Calculated properties

Q: What does PET-OMAD-S (machine-learned potential) give for tetragonal Pt-Cu-In compound Pt<sub>2</sub>CuIn in I4/mmm?
A: The conventional cell volume is 121.3 Å³ and the number of atoms in the cell is 8.

Q: What does r2SCAN+D3(BJ) give for Sc2BiSbTe6 in Pm?
A: The conventional cell volume is 315.7 Å³, the number of atoms in the cell is 10 and the volume per atom is 31.57 Å³.

Q: What does r²SCAN give for rock salt RbCl in Fm-3m?
A: The conventional cell volume is 289.4 Å³ and the number of formula units Z is 4.

Q: What does LDA give for triclinic tin lead oxide SnPb<sub>2</sub>O<sub>4</sub> in P1?
A: The conventional cell volume (Z = 2) is 234.9 Å³.

Q: What does PBEsol give for tetragonal thorium nickel silicide ThNi<sub>2</sub>Si<sub>2</sub> in I4/mmm?
A: The conventional cell volume is 154.8 Å³ and the number of formula units Z is 2.

Task: estimate the r²SCAN result for trigonal AlSiCN in P3m1.
Answer: conventional cell volume 83.12 Å³, number of formula units Z 2 and volume per atom 10.39 Å³

Q: What does r²SCAN give for tetragonal gallium scandium indium nitride GaScInN<sub>3</sub> in I4mm?
A: The conventional cell volume is 136.1 Å³ and the number of formula units Z is 2.

Q: What does r²SCAN give for hexagonal Y-Co-Al compound YCo<sub>4</sub>Al in P6<sub>2</sub>22?
A: The conventional cell volume is 261.4 Å³ and the number of formula units Z is 3.

Task: estimate the r2SCAN+rVV10 result for AuInMoS4 in P-1.
Answer: conventional cell volume (56 atoms) 1225 Å³

Task: estimate the r²SCAN result for trigonal sodium lithium zinc telluride NaLiZnTe<sub>2</sub> in P3m1.
Answer: conventional cell volume 131.1 Å³ and number of formula units Z 1

Task: estimate the r2SCAN+SOC result for orthorhombic Ca-Nb-Ir-Zn compound CaNbIr<sub>2</sub>Zn in F222.
Answer: conventional cell volume 381.2 Å³ and number of atoms in the cell 20

Task: estimate the HSE06 result for orthorhombic Mn-Co-Rh-Sn compound MnCoRhSn in Pmmm (remark: doubtful: it relaxed to a cell whose proportions differ from the given one's by over 8%).
Answer: conventional cell volume (4 atoms) 60.88 Å³

Q: What does PBEsol give for monoclinic MgIn<sub>2</sub>Se<sub>2</sub>Te<sub>2</sub> in C2?
A: The conventional cell volume (Z = 2) is 438.6 Å³ and the volume per atom is 31.32 Å³.

Q: What does MACE-MPA-0 (machine-learned potential) give for hexagonal Th-Al compound ThAl<sub>3</sub> in P6<sub>3</sub>/mmc?
A: The conventional cell volume (Z = 2) is 168.1 Å³.

Q: What does LDA give for rhombohedral GeBi<sub>2</sub>Te<sub>4</sub> in R-3m?
A: The conventional cell volume (hexagonal axes) is 649.8 Å³ and the number of formula units Z is 3.

Task: estimate the GAM result for tetragonal ordered AlP<sub>0.25</sub>As<sub>0.5</sub>Sb<sub>0.25</sub> in P-42m.
Answer: conventional cell volume (8 atoms) 196.8 Å³ and volume per atom 24.59 Å³